Calculated properties

With DFT (r2SCAN), we obtain for Ruddlesden-Popper HfSr2O4 a unit cell volume of 213.2 Å³, a number of atoms in the cell of 14 and a volume per atom of 15.23 Å³.
Calculations on WSc6O12 (space group #148) with hybrid DFT (HSE06) yield a unit cell volume (hexagonal axes) of 643.5 Å³, a number of atoms in the cell of 57 and a volume per atom of 11.29 Å³.
With DFT (r2SCAN), we obtain for Zn2TiGeN4 (space group I-4) a unit cell volume of 187.0 Å³ and a number of formula units Z of 2.
Calculations on TiTa2Mg (space group #123) with EAM (force field) yield a unit cell volume of 73.73 Å³ and a number of formula units Z of 1.
With DFT (PBE), we obtain for cubic scandium fluoride a unit cell volume (Z = 1) of 66.90 Å³.
Calculations on BiAgBa (space group #194) with PET-MAD-S 1.6 (machine-learned potential) yield a unit cell volume (6 atoms) of 200.2 Å³.
With MACE-MPA-0 (machine-learned potential), we obtain for MnCoFe2 (space group #123) a unit cell volume (Z = 1) of 45.08 Å³ and a volume per atom of 11.27 Å³.
Calculations on FeRh5Zn2B2 (space group P4/mbm) with DFT (r2SCAN) yield a unit cell volume of 245.8 Å³ and a number of formula units Z of 2.
With r2SCAN+U+rVV10, we obtain for (H3O)PbFe5(HSO4)6(SO4)6 (space group P1) a unit cell volume (Z = 1) of 911.2 Å³ and a volume per atom of 11.99 Å³.
Calculations on GeB2Se5 (space group P-1) with r2SCAN+rVV10 yield a unit cell volume (Z = 8) of 1472 Å³.
Calculations on Ir2Cd2O7 pyrochlore with DFT (PBEsol) yield a unit cell volume of 1029 Å³ and a number of formula units Z of 8.
With PET-OMat-S (machine-learned potential), we obtain for Ga2Sc2YN5 (space group #139) a unit cell volume (20 atoms) of 235.8 Å³.
With DFT (PBEsol), we obtain for NbTaLi2O6 (space group #146) a unit cell volume (hexagonal axes) of 316.4 Å³ and a number of formula units Z of 3.
With HSE06+D3, we obtain for Na4NbS2F3 (space group R3m) a unit cell volume (hexagonal axes) of 415.2 Å³, a number of atoms in the cell of 30 and a volume per atom of 13.84 Å³.
With DFT (r2SCAN), we obtain for tetragonal chalcocite (copper(I) sulfide) a unit cell volume of 174.7 Å³, a number of atoms in the cell of 12 and a volume per atom of 14.56 Å³.
Calculations on Pt2Co2SiTi3 (space group Pm) with DFT (PBEsol) yield a unit cell volume of 110.2 Å³, a number of formula units Z of 1 and a volume per atom of 13.78 Å³.
Calculations on Cs3TaS2Se2 (space group Fmm2) with MACE-MPA-0 (machine-learned potential) yield a unit cell volume of 1275 Å³ and a number of atoms in the cell of 32.
Calculations on ScMnAu4 (space group P4/mmm) with DFT (r2SCAN) yield a unit cell volume of 105.7 Å³ and a number of atoms in the cell of 6.
Calculations on In4Ba4As3P (space group #6) with DFT (PBEsol) yield a unit cell volume of 365.6 Å³ and a number of atoms in the cell of 12.
Calculations on TaHfSi (space group #129) with SCAN yield a unit cell volume (6 atoms) of 104.5 Å³.
Calculations on InLa6Se8 (space group #225) with MS-PBEl yield a unit cell volume of 1808 Å³ and a number of formula units Z of 4.
Calculations on Pb3SSeTe (space group #156) with PET-MAD-S 1.6 (machine-learned potential) yield a unit cell volume of 182.3 Å³ and a number of atoms in the cell of 6.
Calculations on PuLaO2Te (space group #107) with DFT (r2SCAN) yield a unit cell volume (Z = 2) of 215.1 Å³.
Calculations on HfTaC2 (space group R-3m) with DFT (PBEsol) yield a unit cell volume (hexagonal axes, 12 atoms) of 138.2 Å³.